ILuS (R-3m, No. 166) by DFT (PBE) → volume 33.2 Å³ per atom
PbSiO3 (R-3) by r²SCAN+rVV10 → shear modulus 38 GPa, Young's modulus 92 GPa [experiment: PbSiO3 (amorphous): Young's modulus 44.08 GPa]